Within r2SCAN meta-GGA, La$_{5}$Al$_{8}$ in R3m, no. 160 is found to have a cell volume (hexagonal axes) of 955.5 Å³ and a number of formula units Z of 3.